DFT results

At the r²SCAN level, Ba6Pd2Ag [P-31m] shows an elastic constant (C11) of 29.0 GPa, an elastic constant (C12) of 12.5 GPa, an elastic constant (C13) of 10.8 GPa, an elastic constant (C33) of 27.8 GPa, an elastic constant (C44) of 7.8 GPa and an elastic constant (C15) of -0.8 GPa.
According to r2SCAN+U, BiMn2O2(PO4) [Pnma] has an elastic constant (C44) of 42.8 GPa, an elastic constant (C55) of 28.8 GPa and an elastic constant (C66) of 24.8 GPa.
At the r²SCAN level, Co2GeSi [P2_1] shows an elastic constant (C11) of 343 GPa, an elastic constant (C12) of 145 GPa, an elastic constant (C13) of 145 GPa, an elastic constant (C22) of 344 GPa, an elastic constant (C23) of 143 GPa and an elastic constant (C33) of 329 GPa.
According to r²SCAN, MgZrAg2 [Fm-3m] has an elastic constant (C11) of 125 GPa, an elastic constant (C12) of 87.5 GPa and an elastic constant (C44) of 58.3 GPa.
At the r²SCAN level, LaCu3Zn2 [Cmmm] shows an elastic constant (C11) of 137 GPa, an elastic constant (C12) of 66.6 GPa, an elastic constant (C13) of 74.6 GPa, an elastic constant (C22) of 138 GPa, an elastic constant (C23) of 87.1 GPa and an elastic constant (C33) of 143 GPa.
According to r²SCAN, Nb2V3Pt [P6_3/mmc] has an elastic constant (C11) of 333 GPa, an elastic constant (C12) of 158 GPa, an elastic constant (C13) of 150 GPa, an elastic constant (C33) of 399 GPa and an elastic constant (C44) of 84.0 GPa.
At the r²SCAN level, orthorhombic MnCoSi [Pnma] shows an elastic constant (C11) of 219 GPa, an elastic constant (C12) of 95.9 GPa, an elastic constant (C13) of 127 GPa, an elastic constant (C22) of 267 GPa, an elastic constant (C23) of 146 GPa and an elastic constant (C33) of 328 GPa.
According to r²SCAN, Ta4Fe3 [P6/mmm] has an elastic constant (C11) of 377 GPa, an elastic constant (C12) of 128 GPa, an elastic constant (C13) of 99.2 GPa, an elastic constant (C33) of 385 GPa and an elastic constant (C44) of 77.0 GPa.
At the r2SCAN+U and HSE06 level, YBi3Cr4O12 [Pm] shows an elastic constant (C46) of -0.1 GPa.
At the r2SCAN+rVV10 level, Ba6PtS5 [C2/m] shows an elastic constant (C44) of 34.9 GPa, an elastic constant (C55) of 34.9 GPa, an elastic constant (C66) of 26.3 GPa, an elastic constant (C15) of -12.1 GPa, an elastic constant (C25) of 12.1 GPa and an elastic constant (C35) of 0.0 GPa.
According to r2SCAN+rVV10, Fe(C3H6O)2(SCN)2 [P-1] has an elastic constant (C11) of 51.1 GPa, an elastic constant (C12) of 5.5 GPa, an elastic constant (C13) of 8.2 GPa, an elastic constant (C22) of 20.5 GPa, an elastic constant (C23) of 9.1 GPa and an elastic constant (C33) of 20.3 GPa.
At the r2SCAN+U level, NiInGaF6 [P312] shows an elastic constant (C11) of 85.6 GPa, an elastic constant (C12) of 45.0 GPa, an elastic constant (C13) of 27.4 GPa, an elastic constant (C33) of 47.1 GPa, an elastic constant (C44) of 10.4 GPa and an elastic constant (C15) of 3.6 GPa.
At the r²SCAN level, HfNb2Mn3 [P4/mmm] shows an elastic constant (C11) of 397 GPa, an elastic constant (C12) of 102 GPa, an elastic constant (C13) of 105 GPa, an elastic constant (C33) of 391 GPa, an elastic constant (C44) of 65.5 GPa and an elastic constant (C66) of 67.5 GPa.
At the r²SCAN level, AgZn6Al [P4/mmm] shows an elastic constant (C11) of 127 GPa, an elastic constant (C12) of 80.3 GPa, an elastic constant (C13) of 69.5 GPa, an elastic constant (C33) of 134 GPa, an elastic constant (C44) of 21.3 GPa and an elastic constant (C66) of 45.4 GPa.
According to r²SCAN, MgTiIrAl [F-43m] has an elastic constant (C11) of 216 GPa, an elastic constant (C12) of 133 GPa and an elastic constant (C44) of 124 GPa.
At the r²SCAN level, CaAg2Sn [Fm-3m] shows an elastic constant (C11) of 73.1 GPa, an elastic constant (C12) of 60.0 GPa and an elastic constant (C44) of 38.4 GPa.
According to r²SCAN, Mg8PdIn2 [I4/mmm] has an elastic constant (C11) of 95.2 GPa, an elastic constant (C12) of 19.6 GPa, an elastic constant (C13) of 38.4 GPa, an elastic constant (C33) of 64.8 GPa, an elastic constant (C44) of 35.7 GPa and an elastic constant (C66) of 22.4 GPa.
According to r²SCAN, Ca(BH4)2 (calcium tetrahydroborate) [P4_2/m] has an elastic constant (C16) of 4.2 GPa.
At the r²SCAN level, Nb5Si3 [I4/mcm] shows an elastic constant (C11) of 401 GPa, an elastic constant (C12) of 102 GPa, an elastic constant (C13) of 122 GPa, an elastic constant (C33) of 352 GPa, an elastic constant (C44) of 139 GPa and an elastic constant (C66) of 126 GPa.
According to r2SCAN+rVV10, C12H8CuI2N2O4 [P21/c] has an elastic constant (C44) of 30.2 GPa, an elastic constant (C55) of 12.2 GPa, an elastic constant (C66) of 10.1 GPa, an elastic constant (C15) of 3.9 GPa, an elastic constant (C25) of -17.1 GPa and an elastic constant (C35) of -6.0 GPa.
According to r2SCAN+U, Ti8O13 [R-3] has an elastic constant (C11) of 237 GPa, an elastic constant (C12) of 118 GPa, an elastic constant (C13) of 128 GPa, an elastic constant (C33) of 242 GPa, an elastic constant (C44) of 84.6 GPa and an elastic constant (C14) of 11.1 GPa.
At the r2SCAN+rVV10 level, OsO4 (osmium tetraoxide) [I-42m] shows an elastic constant (C11) of 31.8 GPa, an elastic constant (C12) of 1.6 GPa, an elastic constant (C13) of 11.9 GPa, an elastic constant (C33) of 29.9 GPa, an elastic constant (C44) of 14.1 GPa and an elastic constant (C66) of 7.6 GPa.
At the r²SCAN level, V3FeAs4 [Pm] shows an elastic constant (C11) of 163 GPa, an elastic constant (C12) of 79.7 GPa, an elastic constant (C13) of 79.3 GPa, an elastic constant (C22) of 130 GPa, an elastic constant (C23) of 54.0 GPa and an elastic constant (C33) of 176 GPa.
At the r²SCAN level, Ca2CuIrO6 [C2/m] shows an elastic constant (C46) of -3.8 GPa.
At the r²SCAN level, Y5GeS5 [C2/m] shows an elastic constant (C11) of 136 GPa, an elastic constant (C12) of 25.3 GPa, an elastic constant (C13) of 41.8 GPa, an elastic constant (C22) of 190 GPa, an elastic constant (C23) of 26.3 GPa and an elastic constant (C33) of 152 GPa.
According to r²SCAN, Ta2Se3 [P2_1/m] has an elastic constant (C46) of 17.7 GPa.
At the r2SCAN+rVV10 level, C14H14O2S2 [P-1] shows an elastic constant (C45) of 3.6 GPa, an elastic constant (C46) of 4.1 GPa and an elastic constant (C56) of 5.5 GPa.
According to r2SCAN+U, La2FeGeO6 [P-1] has an elastic constant (C45) of -7.7 GPa, an elastic constant (C46) of -2.6 GPa and an elastic constant (C56) of -10.7 GPa.
At the r²SCAN level, ZrRu2IrB [P4/mmm] shows an elastic constant (C11) of 533 GPa, an elastic constant (C12) of 119 GPa, an elastic constant (C13) of 124 GPa, an elastic constant (C33) of 580 GPa, an elastic constant (C44) of 136 GPa and an elastic constant (C66) of 138 GPa.
According to r²SCAN, MgBeS2 [P-4m2] has an elastic constant (C11) of 134 GPa, an elastic constant (C12) of 27.1 GPa, an elastic constant (C13) of 58.9 GPa, an elastic constant (C33) of 126 GPa, an elastic constant (C44) of 39.0 GPa and an elastic constant (C66) of 19.9 GPa.
According to r2SCAN+rVV10, In4SnGeSe8 [R3m] has an elastic constant (C11) of 71.9 GPa, an elastic constant (C12) of 49.8 GPa, an elastic constant (C13) of 41.5 GPa, an elastic constant (C33) of 48.4 GPa and an elastic constant (C14) of 3.4 GPa.
According to r²SCAN, D024 TiPd3 [P63/mmc] has an elastic constant (C11) of 333 GPa, an elastic constant (C12) of 138 GPa, an elastic constant (C13) of 124 GPa, an elastic constant (C33) of 345 GPa and an elastic constant (C44) of 72.9 GPa.